LaNpF6 (Amm2) / r²SCAN+U / total spin moment: 4.0 μB per formula unit
MnNi2S6 (C2/m) / r²SCAN+rVV10 (remark: other calculations of this phase find no net moment) / magnetic moment: 3.00 μB per formula unit
La2Y (P63/mmc) / GGA-PBEsol / net moment: 0.00 μB per formula unit
TiFeH6 (P63mc) / GGA-PBE / net moment: 0.00 μB per formula unit